{"formula": "Zr4C3P", "sg": "R-3m", "xc": "DFT (r2SCAN)", "remark": "metallic, and in good metals electrons carry most of the heat", "bulk-to-shear modulus ratio": 1.38, "longitudinal elastic wave velocity (v_l) [km/s]": 7.95, "transverse sound velocity [km/s]": 4.83, "average sound velocity [km/s]": 5.33, "Debye temperature [K]": 653, "κ_ph,min [W m-1 K-1]": 1.7}
{"formula": "ZrSiO4", "sg": "I41/amd", "case": "F on O's site next to a vacancy of O", "xc": "DFT (r2SCAN)", "binding energy E_b ((F_{O}-V_{O})^3+ from F_{O}^+ + V_{O}^2+, energy released on pairing) [eV]": 0.30, "binding energy E_b ((F_{O}-V_{O})^+ from F_{O}^+ + V_{O}^0, energy released on pairing) [eV]": 0.42}
{"formula": "Sr2Bi2Ti2OF2", "sg": "I4/mmm", "case": "(103) surface, ending in TiO over Bi", "xc": "DFT (r2SCAN)", "WF [eV]": 2.70}
{"formula": "CsAcMnSe3", "sg": "Cmcm", "xc": "r2SCAN+rVV10", "abs(C_Q) for Mn [MHz]": 33.5, "frequency of the uppermost Mn NQR line [MHz]": 9.90, "EFG tensor eigenvalue V_zz for Ac [×10²¹ V/m²]": 17.9, "actinium electric field gradient (EFG) asymmetry parameter": 0.03}
{"formula": "Ba3Nb2VO9", "sg": "P-3m1", "xc": "r2SCAN+U shifted to the HSE06 gap", "calculated absorption onset relative to the band gap [eV]": 0.40, "photon energy hν at the 10 per micron onset of direct absorption [eV]": 1.91, "direct absorption coefficient at 589 nm [per μm]": 56, "theoretical maximum power conversion efficiency of a 0.5 μm thick solar cell from direct absorption [%]": 20.1}
{"formula": "V5CrGa3N3", "sg": "P3m1", "xc": "r2SCAN+DMFT at 600 K, paramagnetic", "instantaneous local moment from dynamical mean-field theory [μB]": 3.76, "local magnetic moment at long times in dynamical mean-field theory [μB]": 3.49, "charge gap of the paramagnetic DMFT solution [eV]": 0.0}
{"formula": "Cs2SrP2O7", "sg": "C2/c", "xc": "DFT (r2SCAN)", "⟨V_Bader⟩(Cs) [Å³]": 33.3, "⟨V_Bader⟩(Sr) [Å³]": 17.5, "⟨V_Bader⟩(P) [Å³]": 2.9, "⟨V_Bader⟩(O) [Å³]": 17.0}
{"formula": "SrGe3S4", "sg": "Pm", "case": "300 K", "xc": "DFT (r2SCAN)", "phonon thermal conductivity along the a axis [W m-1 K-1]": 1.3, "κ_L along b [W m-1 K-1]": 3.1, "lattice thermal conductivity along [001] [W m-1 K-1]": 1.2}
{"formula": "Sb4Se3", "sg": "R-3m", "xc": "r2SCAN+rVV10", "density of states at the Fermi level [per eV per atom]": 0.021}
{"formula": "MgF2(100) (P42/mnm)/MgO(100) (Fm-3m) stack", "xc": "r2SCAN+rVV10 with HSE06 band edges", "valence band step from MgO to MgF2 [eV]": -4.87, "conduction band step from MgO to MgF2 [eV]": -1.93}
{"formula": "Pb3O2(SO4)", "sg": "P21/m", "xc": "hybrid DFT (HSE06)", "calculated energy gap [eV]": 3.88}
{"formula": "crystalline Ti3HfN4 on amorphous HfSiO4", "xc": "DFT (r2SCAN)", "remark": "a learned potential made the glass; this method failed its lab check", "EWF [eV]": 3.887}
{"formula": "Na4FeSbO6", "sg": "C2", "xc": "r2SCAN+U", "Weiss constant θ [K]": -16}
{"formula": "YS2", "sg": "Pnma", "xc": "DFT (r2SCAN)", "average partial charge on yttrium by Bader partitioning [e]": 2.03, "average partial charge on sulfur by Bader partitioning [e]": -1.01}
{"formula": "pentlandite Co8FeS8", "xc": "DFT (r2SCAN)", "formation energy per atom [eV per atom]": -0.42}
{"formula": "NiB", "sg": "Cmcm", "case": "-3% axial strain in the [010] direction", "xc": "HISS", "lowest Γ-point phonon frequency excluding acoustic modes (imaginary reported as negative) [cm⁻¹]": 216.1}